Cr5CuS8 [F-43m, no. 216]; r²SCAN; ωp 1.23 eV; root-mean-square Fermi velocity 1.75 ×10⁵ m/s; bulk resistivity × electron mean free path 64.6 ×10⁻¹⁶ Ω m²; transport spin polarisation 100 %
Zn4Ag2Cu [P1, no. 1]; r²SCAN; ωp 6.92 eV; root-mean-square Fermi velocity 10.6 ×10⁵ m/s; bulk resistivity × electron mean free path 11.6 ×10⁻¹⁶ Ω m²; plasma frequency along the direction where it is lowest 6.59 eV; max. plasma freq. 7.24 eV; ρ0λ along the best axis 10.9 ×10⁻¹⁶ Ω m²
Pd2RhMo [R3m, no. 160]; r²SCAN; ωp 6.59 eV; root-mean-square Fermi velocity 5.31 ×10⁵ m/s; bulk resistivity × electron mean free path 6.61 ×10⁻¹⁶ Ω m²; plasma frequency along the direction where it is lowest 4.37 eV; max. plasma freq. 7.46 eV; ρ0λ along the best axis 5.13 ×10⁻¹⁶ Ω m²
B33 NiZr; r²SCAN; ωp 3.69 eV; root-mean-square Fermi velocity 4.25 ×10⁵ m/s; bulk resistivity × electron mean free path 16.0 ×10⁻¹⁶ Ω m²; plasma frequency along the direction where it is lowest 3.30 eV; max. plasma freq. 4.18 eV; ρ0λ along the best axis 12.5 ×10⁻¹⁶ Ω m²
AuSc5 [C2/m, no. 12]; r²SCAN; ωp 2.58 eV; root-mean-square Fermi velocity 2.62 ×10⁵ m/s; bulk resistivity × electron mean free path 21.9 ×10⁻¹⁶ Ω m²; plasma frequency along the direction where it is lowest 1.83 eV; max. plasma freq. 3.21 eV; ρ0λ along the best axis 14.9 ×10⁻¹⁶ Ω m²
PtPdY2 [P21/m, no. 11]; r²SCAN; ωp 4.31 eV; root-mean-square Fermi velocity 4.97 ×10⁵ m/s; bulk resistivity × electron mean free path 13.9 ×10⁻¹⁶ Ω m²; plasma frequency along the direction where it is lowest 3.35 eV; max. plasma freq. 5.04 eV; ρ0λ along the best axis 10.3 ×10⁻¹⁶ Ω m²
GaMoTi [I4/mmm, no. 139]; r²SCAN; ωp 4.71 eV; root-mean-square Fermi velocity 5.21 ×10⁵ m/s; bulk resistivity × electron mean free path 12.1 ×10⁻¹⁶ Ω m²; plasma frequency along the direction where it is lowest 4.19 eV; max. plasma freq. 4.95 eV; ρ0λ along the best axis 11.6 ×10⁻¹⁶ Ω m²
Mo2W2V [R-3m, no. 166]; r²SCAN; ωp 6.95 eV; root-mean-square Fermi velocity 8.08 ×10⁵ m/s; bulk resistivity × electron mean free path 8.56 ×10⁻¹⁶ Ω m²; plasma frequency along the direction where it is lowest 6.93 eV; max. plasma freq. 7.00 eV; ρ0λ along the best axis 8.01 ×10⁻¹⁶ Ω m²
PdCa3Sr [Pm, no. 6]; r²SCAN; ωp 2.37 eV; root-mean-square Fermi velocity 3.19 ×10⁵ m/s; bulk resistivity × electron mean free path 30.5 ×10⁻¹⁶ Ω m²; plasma frequency along the direction where it is lowest 2.30 eV; max. plasma freq. 2.51 eV; ρ0λ along the best axis 28.0 ×10⁻¹⁶ Ω m²
Al2AuRh [Cm, no. 8]; r²SCAN; ωp 3.82 eV; root-mean-square Fermi velocity 5.34 ×10⁵ m/s; bulk resistivity × electron mean free path 19.4 ×10⁻¹⁶ Ω m²; plasma frequency along the direction where it is lowest 2.79 eV; max. plasma freq. 4.42 eV; ρ0λ along the best axis 13.9 ×10⁻¹⁶ Ω m²
Ga4AuNi3Y2 [P-4m2, no. 115]; r²SCAN; ωp 4.51 eV; root-mean-square Fermi velocity 4.95 ×10⁵ m/s; bulk resistivity × electron mean free path 12.7 ×10⁻¹⁶ Ω m²; plasma frequency along the direction where it is lowest 3.03 eV; max. plasma freq. 5.10 eV; ρ0λ along the best axis 9.96 ×10⁻¹⁶ Ω m²
Ru5InSi4 [P4/mmm]; r²SCAN; ωp 4.97 eV; root-mean-square Fermi velocity 7.89 ×10⁵ m/s; bulk resistivity × electron mean free path 16.5 ×10⁻¹⁶ Ω m²; plasma frequency along the direction where it is lowest 3.51 eV; max. plasma freq. 5.56 eV; ρ0λ along the best axis 13.3 ×10⁻¹⁶ Ω m²
FeVZr [Amm2, no. 38]; r²SCAN; ωp 2.38 eV; root-mean-square Fermi velocity 2.09 ×10⁵ m/s; bulk resistivity × electron mean free path 20.7 ×10⁻¹⁶ Ω m²; plasma frequency along the direction where it is lowest 2.36 eV; max. plasma freq. 2.40 eV; ρ0λ along the best axis 20.0 ×10⁻¹⁶ Ω m²
Y4SrSe5 [C2/m, no. 12]; r2SCAN+rVV10; ωp 3.66 eV; root-mean-square Fermi velocity 5.65 ×10⁵ m/s; bulk resistivity × electron mean free path 22.1 ×10⁻¹⁶ Ω m²; plasma frequency along the direction where it is lowest 2.62 eV; max. plasma freq. 4.60 eV; ρ0λ along the best axis 15.7 ×10⁻¹⁶ Ω m²
Pt4Pd8La [I4/mmm, no. 139]; r²SCAN; ωp 3.83 eV; root-mean-square Fermi velocity 3.09 ×10⁵ m/s; bulk resistivity × electron mean free path 11.7 ×10⁻¹⁶ Ω m²; plasma frequency along the direction where it is lowest 3.29 eV; max. plasma freq. 4.73 eV; ρ0λ along the best axis 7.86 ×10⁻¹⁶ Ω m²
FeMo3 [Cmmm, no. 65]; r²SCAN; ωp 6.16 eV; root-mean-square Fermi velocity 6.25 ×10⁵ m/s; bulk resistivity × electron mean free path 8.76 ×10⁻¹⁶ Ω m²; plasma frequency along the direction where it is lowest 3.35 eV; max. plasma freq. 7.30 eV; ρ0λ along the best axis 6.60 ×10⁻¹⁶ Ω m²